Simulation summary

| crystal | symmetry | method | ε$_{misfit}$ on Si(001) (best match with symmetry retained) [%] | minimum matching area on Si(001) within 2% lattice mismatch [Å²] | misfit strain for the best simple symmetry-preserving match to Si(001) [%] | in-plane strain for the best simple epitaxial match to the silicon (001) substrate [%] |
|---|---|---|---|---|---|---|
| AgAl$_2$CuTe$_4$ | #82 | r²SCAN | 12.1 | 74 | 12.07 | 12.1 |